compound  symmetry  functional  result
CoSn₆Sb  #12  r2SCAN  resistivity times mean free path along worst axis 45.9 ×10⁻¹⁶ Ω m²
SmRhSi₃  #107  r2SCAN  resistivity times mean free path along worst axis 19.9 ×10⁻¹⁶ Ω m²
HoCo₄B₄  #137  r2SCAN  resistivity times mean free path along worst axis 49.8 ×10⁻¹⁶ Ω m²
Y₅Ru₄Zn  #123  r2SCAN  resistivity times mean free path along worst axis 11.3 ×10⁻¹⁶ Ω m²
Mo₂Ni₃Si  #38  r2SCAN  resistivity times mean free path along worst axis 25.4 ×10⁻¹⁶ Ω m²; spin polarisation of current 31 %
Li₅IrO₆  #12  r2SCAN  resistivity times mean free path along worst axis 62.7 ×10⁻¹⁶ Ω m²; spin polarisation of current 100 %
Pd2Au3In  Fddd  r2SCAN  resistivity times mean free path along worst axis 13.2 ×10⁻¹⁶ Ω m²
La₂Pd₅Zn₁₂  #166  r2SCAN  resistivity times mean free path along worst axis 20.6 ×10⁻¹⁶ Ω m²
SnIrSe3  P21/m  r²SCAN+rVV10  resistivity times mean free path along worst axis 66.3 ×10⁻¹⁶ Ω m²
MgPd₄Al₃  #123  r2SCAN  resistivity times mean free path along worst axis 9.14 ×10⁻¹⁶ Ω m²
TaPd₂Cu₂  #12  r2SCAN  resistivity times mean free path along worst axis 41.5 ×10⁻¹⁶ Ω m²
CuV₂Se₄  #6  r2SCAN  resistivity times mean free path along worst axis 111 ×10⁻¹⁶ Ω m²; spin polarisation of current 33 %
Ti₅VIr₆  #71  r2SCAN  resistivity times mean free path along worst axis 36.3 ×10⁻¹⁶ Ω m²
Y₂Pt₄InSi₃  #115  r2SCAN  resistivity times mean free path along worst axis 15.8 ×10⁻¹⁶ Ω m²
NiPt₆Ge  #69  r2SCAN  resistivity times mean free path along worst axis 13.5 ×10⁻¹⁶ Ω m²; spin polarisation of current 8 %
Ti4AlBi2  I4/mcm  r2SCAN  resistivity times mean free path along worst axis 52.9 ×10⁻¹⁶ Ω m²; spin polarisation of current 19 %
Nb₄Au  #69  r2SCAN  resistivity times mean free path along worst axis 18.2 ×10⁻¹⁶ Ω m²
ZrCr₂  #63  r2SCAN  resistivity times mean free path along worst axis 34.8 ×10⁻¹⁶ Ω m²; spin polarisation of current 10 %
Ti₂WRu  #123  r2SCAN  resistivity times mean free path along worst axis 8.85 ×10⁻¹⁶ Ω m²
ZnInGa₄  #12  r2SCAN  resistivity times mean free path along worst axis 13.9 ×10⁻¹⁶ Ω m²
LiCa₂Rh₂  #71  r2SCAN  resistivity times mean free path along worst axis 63.0 ×10⁻¹⁶ Ω m²
Ag₂Ga₂Bi  #127  r2SCAN  resistivity times mean free path along worst axis 12.7 ×10⁻¹⁶ Ω m²
Nb₂Co₂Ga  #127  r2SCAN  resistivity times mean free path along worst axis 29.1 ×10⁻¹⁶ Ω m²
Na2I3Br6  C2/c  r²SCAN+rVV10  resistivity times mean free path along worst axis 670 ×10⁻¹⁶ Ω m²